Simulation summary

NbPtSi in P63mc, on the lattice of HfPtSi
functional: r2SCAN+rVV10
N(E) within ~0.2 eV of E_F: 0.953 states/eV per atom